crystal, functional, remark, electron barrier [eV], hole barrier [eV]
TiSi2(021) (Cmcm)/SrAl4O7(110) interface, r2SCAN+rVV10 with HSE06 band edges, this method failed a lab check: a barrier's change between two metals on one substrate, 1.48, 4.11